Calculated properties

NpHgRb2Cl6 (space group R-3) was studied in r2SCAN+rVV10 shifted to the HSE06 gap, where its calculated optical absorption onset relative to E_g equals 0.09 eV, its direct absorption onset at α = 10 μm⁻¹ equals 2.36 eV, its 589 nm absorption coefficient due to k-conserving transitions equals 0.00 per μm and its photovoltaic efficiency limit of a 0.5 μm film from direct optical transitions equals 12.1 %. Al2Ru (space group I4/mmm) (+0.75% (100) biaxial strain) was studied in hybrid DFT (HSE06), where its strain energy equals 1.540 meV/atom and its avg. in-plane stress (+ = tension) equals 2.674 GPa. Bi4Te3Se3 (space group Cm) was studied in r2SCAN and r2SCAN+rVV10, where its highest polar LO phonon frequency equals 165 cm^-1. Within HSEsol, In3CuSb2Te2 (space group P-4m2) is found to have a calculated minimum direct energy gap of 0.56 eV, a crystallographic density D_x of 5.94 g/cm³ and an energy above the convex hull of competing phases of 10 meV/atom. Nb3Rh on β-Ga2O3(001) was studied in r2SCAN with HSE06 band edges (remark: this method failed its lab check), where its barrier height Φ_Bn equals 0.03 eV and its barrier height Φ_Bp equals 4.16 eV. Within hybrid DFT (HSE06), P-4m2 AlInAs2(100) [zincblende (110)] on P-4m2 InGaP2(112) [zincblende (110)], fit 4 (remark: not checked against measurements) is found to have a valence-band edge of AlInAs2 above that of InGaP2 of 0.32 eV and a conduction-band edge of AlInAs2 above that of InGaP2 of -0.06 eV. YAmV2O8 (space group I-4m2) was studied in DFT (r2SCAN), where its formation enthalpy equals -3.15 eV atom⁻¹. Within HSE06 + spin-orbit coupling, holes in double perovskite YBa2SbO6 (space group Fm-3m) is found to have a Seebeck coefficient at room temperature and a carrier concentration of 1e+18 cm⁻³ of 742 μV/K, a Seebeck coefficient at room temperature and a carrier concentration of 1e+19 cm⁻³ of 543 μV/K, a Seebeck coefficient at room temperature and a carrier concentration of 1e+20 cm⁻³ of 347 μV/K and a Seebeck coefficient at room temperature and a carrier concentration of 1e+21 cm⁻³ of 161 μV/K. Within DFT (r2SCAN), NiMoZr4 (space group F-43m) is found to have a colour parameter L* of 80, a colour parameter a* of 1, a CIELAB yellow-blue coordinate b* of 1 and a chroma C* of 1. Within r2SCAN+rVV10 with HSE06 band edges, the rhombohedral NiBr2(0001)/rhombohedral Al2O3(0001) interface is found to have a valence-band edge of NiBr2 above that of Al2O3 of -0.0690 eV and a conduction-band edge of NiBr2 above that of Al2O3 of -4.98 eV. Within PBEsol+U, W2CrSe2S4 (space group R3m) is found to have a total (electronic + ionic) dielectric constant of 26.9. Sb on Te's site in Cu10Te4S13 (space group Cm) (site 2a at 0.21 0 0.53) was studied in DD-RSH-CAM, where its (0/-) charge transition level above the VBM equals 0.52 eV and its (0/-) charge transition level below the CBM equals 0.96 eV. Within DFT (r2SCAN), Al9CuSc2 (space group P4/mmm) is found to have a rigidity modulus of 59.6 GPa, a modulus of elasticity in tension of 148 GPa, a Poisson's coefficient ν of 0.24, a crystallographic density D_x of 3.36 g/cm³, a K of 95.4 GPa and an elastic anisotropy (universal index) of 0.09. Within hybrid DFT (HSE06), LiFeO2 (space group Pna21) is found to have a calculated band gap of 4.64 eV. PtFe3 (space group R-3m) was studied in DFT (r2SCAN), where its ħω_p equals 6.61 eV, its square root of the mean-square Fermi velocity equals 6.59 ×10⁵ m/s, its ρ_0 × λ equals 8.92 ×10⁻¹⁶ Ω m², its smallest principal plasma frequency equals 6.34 eV, its largest principal value of ω_p equals 7.12 eV and its ρλ along the most favorable axis equals 6.61 ×10⁻¹⁶ Ω m². Within DFT (r2SCAN), La5Si2IF (space group C2/c) is found to have a volume of 28.8 Å3/atom. VSnInF6 (space group P1) was studied in r2SCAN + spin-orbit coupling, where its spin-only magnetisation equals 0.17 T. Within DFT (r2SCAN), Ba7HfB6O18 (space group R-3) is found to have an energy above hull (E_hull) of 0.0 meV/atom, an E_coh of 6.50 eV atom⁻¹, a crystallographic density D_x of 5.14 g/cm³ and a ΔE_f with SOC of -3.099 eV atom⁻¹. When Na3As (β) is measured, the bulk modulus is 35.4 GPa. Na3As (space group Pm-3m) was studied in PET-OMAD-S (machine-learned potential), where its bulk modulus K equals 11 GPa. Within r2SCAN and r2SCAN+rVV10, Zn3MgTe4 (space group I-42m) (remark: signs depend on the cell's orientation) is found to have an electronic part of the linear electro-optic coefficient r63 of 3.08 pm/V and an electronic part of the linear electro-optic coefficient r41 of 3.09 pm/V. PtHfSi (space group Imm2) was studied in hybrid DFT (HSE06), where its calculated band gap equals 0.00 eV. tetragonal MgF2(100) with a tetragonal NbAs(001) overlayer was studied in r2SCAN+rVV10 with HSE06 band edges (remark: this method failed a lab check: a barrier's change between two metals on one substrate), where its barrier height Φ_Bp equals 7.37 eV. Within DFT (r2SCAN), Al6Sr4O13 (space group I-43m) is found to have a volume of 16.2 Å3/atom. Within DFT (r2SCAN), La3RhAu (space group Cmcm) is found to have a product of resistivity and electron mean free path along the least favourable axis of 24.1 ×10⁻¹⁶ Ω m². Within isotropic Eliashberg theory in r2SCAN, Mo2Ti2CN3 (space group P63/mmc) (spin-orbit: if heavy) is found to have an isotropic Migdal–Eliashberg critical temperature of 1.3 K. AuCo4Sc (space group F-43m) was studied in DFT (r2SCAN), where its density of states at the Fermi level with spin-orbit coupling equals 0.94 per eV per atom. Pt3Ta2S8 (space group Pbam) was studied in DFT (r2SCAN), where its energy above hull (E_hull) equals 0.0 meV/atom, its E_coh equals 5.23 eV atom⁻¹, its crystallographic density D_x equals 7.44 g/cm³ and its ΔE_f with SOC equals -0.866 eV atom⁻¹. Within r2SCAN with HSE06 band edges, Ni on Ag's site in Ag3BO3 (space group R-3c) is found to have an unpaired electron count at charge +1 of 2 and an unpaired electron count at charge 0 of 1. Within DFT (r2SCAN), Ba2Rh2In (space group Immm) is found to have a ħω_p of 3.50 eV, a square root of the mean-square Fermi velocity of 4.71 ×10⁵ m/s, a ρ_0 × λ of 20.1 ×10⁻¹⁶ Ω m², a smallest principal plasma frequency of 2.32 eV, a largest principal value of ω_p of 4.13 eV and a ρλ along the most favorable axis of 15.4 ×10⁻¹⁶ Ω m². Ca3P2 (space group C2/m) (at a temperature of 600 K) was studied in r2SCAN+rVV10, where its frequency at which the normalised accumulated lattice thermal conductivity reaches 50% equals 53 cm^-1 and its frequency at which the normalised accumulated lattice thermal conductivity reaches 90% equals 168 cm^-1. the cubic GaN(110)/cubic MgSe2(100) interface, fit 3 was studied in r2SCAN+rVV10 with HSE06 band edges, where its valence-band edge of GaN above that of MgSe2 equals -1.14 eV and its conduction-band edge of GaN above that of MgSe2 equals -0.804 eV. Within DFT (r2SCAN), In2ZnF4 (space group I4/mmm) is found to have a crystallographic density D_x of 5.25 g/cm³.